Ag4Au3Ga2 in C2/m | r2SCAN | Ag-4d N(EF) per eV per Ag atom: 0.049 | Au-5d N(EF) per eV per Au atom: 0.071 | Ga-4s N(EF) per eV per Ga atom: 0.12 | Ga-4p N(EF) per eV per Ga atom: 0.42
tetragonal SnGa₂Te in I4̄2d, no. 122 | HSE06 | calculated energy band gap: 0.57 eV
hexagonal Sn₃Hf₅Se in P6₃/mcm, no. 193 | r2SCAN | L* value: 75 | CIE 1976 a* coordinate: 0.00 | colour coordinate b*: 3 | metric chroma C*ab: 3
Ba3ZnAl4 in P63mc | r2SCAN | average volume per atom: 29.2 Å³/atom
hexagonal Ni₂YGe(101̄0) surface in P6₃/mmc, no. 194, 7.0 Å film | HSEsol (remark: doubtful: it includes the strain energy of another functional's geometry) | surface energy σ: 2.08 J/m²
Zr8Co3Ni in P422 | r2SCAN | calculated energy band gap: 0.00 eV
CuAu(101) on SrO-ended SrTiO3(001) (cubic perovskite structure) | r2SCAN+rVV10 | interfacial distance: 2.60 angstrom
tetragonal Pd₂SrSbAs in P4/nmm, no. 129 | r2SCAN | imaginary part of the interband dielectric function at 3 eV: 4.3 | imaginary part of the interband dielectric function at 5 eV: 6.9
4H-ZnS in P63mc, In on Zn's site, site 2a at 0 0 0, in the growth that favours it most | r2SCAN with HSE06 band edges (remark: further charges may be stable) | formation energy ΔEf with the Fermi level at the center of the bandgap: 0.21 eV
orthorhombic ZnCdGe in Cmcm, no. 63 | r2SCAN (remark: doubtful: it relaxed to a cell whose proportions differ from the given one's by over 8%) | DOS near EF (about ±0.2 eV): 0.268 states/eV per atom
orthorhombic lithium vanadyl phosphate (LiVO(PO₄)) in Pnma, no. 62, (1 0 0) surface, O-terminated, with O₂P beneath, from the bulk band edges | HSE06 | surface electron affinity: 4.19 eV
hexagonal Al₃CoTi₃Ge₂ in P6̄2m, no. 189 | r2SCAN + spin-orbit coupling | Ti orbital moment for magnetization along the c axis: -0.005 Bohr magnetons | orbital magnetic moment of titanium with spins along the a axis: -0.004 Bohr magnetons | orbital magnetic moment of cobalt with spins along the a axis: 0.032 Bohr magnetons
LiMnTa2O6 in R3 | r2SCAN | rigidity modulus: 82 GPa | Young's modulus: 211 GPa
orthorhombic CaGe₂O₅ in Pbam, no. 55 | r2SCAN | hole effective mass along [001]: 4.3 m₀ | mh* (∥ b): 5.1 m₀ | hole effective mass along the a axis: 24 m₀
hexagonal IrMn₃ in P6₃/mmc, no. 194 | r2SCAN | mass per unit volume: 10.49 g cm⁻³ | energy relative to competing phases: 28 meV atom⁻¹ | cohesive energy: 4.54 eV atom⁻¹ | Fermi-level density of states: 0.51 per eV per atom [measured: IrMn3 (L12 (AuCu3 type), Pm-3m): density = 11070 kg/m³]
orthorhombic GaInS₃ in Cmc2₁, no. 36, antisite sulfur on the indium sublattice | r2SCAN+rVV10 with HSE06 band edges | full width at half maximum of the emission band at 300 K for electron capture at charge 0: 0.46 eV